DFT (PBEsol) predicts that monoclinic AuLaSe2 (C2/m) has a unit-cell volume (8 atoms) of 230.1 Å³.
r2SCAN meta-GGA gives cubic Ag3PO4 (P-43n) a unit-cell volume (Z = 2) of 218.1 Å³ and a volume per atom of 13.63 Å³.
HSE06 hybrid DFT gives tetragonal PtFr2H2 (I4/mmm) a unit-cell volume (10 atoms) of 284.4 Å³.
DFT (PBE) gives trigonal AlGaNAs (P3m1) a unit-cell volume (Z = 1) of 68.46 Å³ and a volume per atom of 17.12 Å³.
DFT (PBEsol) predicts that cubic Mo3Ti5 (Im-3m) has a unit-cell volume of 248.4 Å³, a number of atoms in the cell of 16 and a volume per atom of 15.52 Å³.
r2SCAN meta-GGA predicts that orthorhombic Ta3NaN5 (Cmcm) has a unit-cell volume of 423.0 Å³ and a number of atoms in the cell of 36.
PET-OMat-S (machine-learned potential) predicts that tetragonal HfTi2CN2 (I4/mmm) has a unit-cell volume (Z = 2) of 128.2 Å³ and a volume per atom of 10.69 Å³.
r2SCAN meta-GGA predicts that BaNiSe2O8 (R-3) has a unit-cell volume (hexagonal axes) of 487.8 Å³ and a number of formula units Z of 3.
DFT (PBEsol) gives orthorhombic ordered FrNaTe0.5Se0.5 (Imma) a unit-cell volume (24 atoms) of 886.9 Å³.
PET-MAD-S 1.6+D3(BJ) (machine-learned potential) gives CdCl2 (R-3m) a unit-cell volume (hexagonal axes, 9 atoms) of 222.1 Å³ and a volume per atom of 24.68 Å³.
r2SCAN meta-GGA gives tetragonal HgLi2SiTe4 (I-42m) a unit-cell volume (Z = 2) of 489.5 Å³.
r2SCAN meta-GGA predicts that hexagonal Mo15Sn2S19 (P63/m) has a unit-cell volume (Z = 2) of 1434 Å³.
Stillinger-Weber (force field) gives trigonal Cd3HgS2Se2 (P3m1) a unit-cell volume of 210.3 Å³, a number of formula units Z of 1 and a volume per atom of 26.29 Å³.
DFT (PBE) predicts that hexagonal Zn3Pd4La2Ge3 (P6/mmm) has a unit-cell volume of 230.1 Å³ and a number of formula units Z of 1.
r2SCAN meta-GGA gives hexagonal Pt6ThB2 (P-6m2) a unit-cell volume of 151.5 Å³ and a number of formula units Z of 1.
r2SCAN+rVV10 gives triclinic Sn15AuCsTe15 (P1) a unit-cell volume of 1033 Å³ and a number of atoms in the cell of 32.